Simulation summary

In experiments on ZnCr2O4 (Fd-3m), the linear thermal expansion coefficient is 8.72 10⁻⁶/K (spinel) and the linear thermal expansion coefficient is 7.1 10⁻⁶/K (spinel, mean value). zincochromite (zinc chromite) was studied in a learned potential, quasi-harmonic to first order, on a structure that the potential relaxed and DFT didn't, where its orientationally averaged coefficient of linear thermal expansion α at 300 K from a machine-learned interatomic potential equals 4.7 ppm/°C, its average linear CTE (300–1000 K, MLIP) equals 6.3 ppm/°C, its MLIP-predicted mode-averaged Gruneisen parameter at T = 300 K equals 0.96, its constant-volume temperature derivative of pressure at 300 K from a machine-learned force field equals 2.79 MPa/K, its MLIP-predicted coefficient of thermal expansion αa at 300 K equals 4.7 ppm/°C and its linear thermal expansivity parallel to b at T = 300 K (machine-learned force field) equals 4.7 ppm/°C.